Calculated properties

Calculations on orthorhombic CaMgSi (calcium magnesium silicide) [Pnma] with PBE yield a modulus of rigidity of 40 GPa and an E-modulus of 95 GPa.
With r²SCAN, we obtain for RbH2PO4 [P21] a modulus of rigidity of 11 GPa and an E-modulus of 28 GPa.
Calculations on ScNbAs2 [P63/mmc] (no spin) with r²SCAN yield a modulus of rigidity of 72 GPa and an E-modulus of 180 GPa.
With r²SCAN, we obtain for hexagonal As1 Gd1 Pt1 [P6̄m2] a modulus of rigidity of 40 GPa and an E-modulus of 107 GPa.
Calculations on rhombohedral Ag1 Cl3 Hg1 [R3c] with r2SCAN+rVV10 yield a modulus of rigidity of 5 GPa and an E-modulus of 16 GPa.
With r²SCAN, we obtain for hexagonal Ba1 Pb1 Zn1 [P6₃/mmc] a modulus of rigidity of 25 GPa and an E-modulus of 61 GPa.
Calculations on orthorhombic Au1 Ge1 La1 Zn1 [Cmcm] with r²SCAN yield a modulus of rigidity of 19 GPa and an E-modulus of 52 GPa.
With r2SCAN+rVV10, we obtain for tetragonal O1 Te1 Zr1 [P4/nmm] a modulus of rigidity of 37 GPa and an E-modulus of 92 GPa.